{"formula": "Ag4 Au2 Sn3", "sg": "C2/m", "xc": "DFT-r2SCAN", "enthalpy of formation [eV per atom]": 0.0}
{"formula": "Ga1 Si1 Te3", "sg": "P-31m", "xc": "r²SCAN+rVV10", "V/N [Å³ per atom]": 29}